According to PBEsol, Ba6Sr4La2Cu3O6N6 in Immm has a volume of the unit cell of 1028 Å³ and a number of formula units Z of 2.
According to GFN1-xTB (tight binding), C2Si3 in Imma (remark: doubtful: it relaxed to a cell whose proportions differ from the given one's by over 8%) has a volume of the unit cell (Z = 4) of 269.9 Å³ and a volume per atom of 13.50 Å³.
According to PBEsol, Mg3Zn3S2Se4 in P3m1 has a volume of the unit cell (12 atoms) of 276.7 Å³.
At the r2SCAN level, FeNiPt2 in P4/mmm shows a volume of the unit cell (Z = 1) of 54.12 Å³ and a volume per atom of 13.53 Å³.